In the lab, ZnS (β, F-43m) shows a band gap of 3.6 eV (0 K). When rock-salt ZnS (space group Fm-3m, No. 225) is calculated with HSE06 hybrid DFT, the calculated Eg (direct) is 3.441 eV.

We ran DD-RSH-CAM on ordered ZnS0.5Se0.5 (space group R3m, No. 160) (+2% (0001) biaxial strain) and found that its calculated Eg (direct) is 3.020 eV.

When ScInAl2N4 (space group P-4m2) (+0.8% biaxial strain in the (001) plane) is calculated with HSE06 hybrid DFT, the calculated Eg (direct) is 3.253 eV, the E_strained − E_unstrained is 0.902 meV atom⁻¹ and the avg. in-plane stress (+ = tension) is 1.532 GPa.

When Li4BaAs2 (space group R-3m) is calculated with TPSSh, the calculated Eg (direct) is 1.691 eV.

When AcHgO6I (space group P312, No. 149) (ε_biax = +3% in the (0001) plane, all other strains zero) is calculated with HSE06 hybrid DFT, the calculated Eg (direct) is 2.860 eV.

When ordered BeSe0.75S0.25 (space group Amm2, No. 38) is calculated with r2SCAN meta-GGA, the calculated Eg (direct) is 3.756 eV.

In the lab, ZnSnP2 (chalcopyrite, I-42d) shows a band gap of 1.45 eV (300 K, direct, undoped). When chalcopyrite ZnSnP2 (space group I-42d, No. 122) (ε_biax = +3% in the (110) plane, all other strains zero) is calculated with DFT (PBEsol), the calculated Eg (direct) is 0.383 eV.

When ScInW2N6 (space group Pm, No. 6) (-2% (100) biaxial strain) is calculated with HSEsol, the calculated Eg (direct) is 2.524 eV, the E_strained − E_unstrained is 8.221 meV atom⁻¹ and the avg. in-plane stress (+ = tension) is -4.742 GPa.